Computed values

| crystal | space group | functional | ε(0) |
|---|---|---|---|
| BSbO4 | #216 | DFT (PBEsol) | 6 |
| Ba2Sr(BO3)2 | #15 | r²SCAN0 | 9 |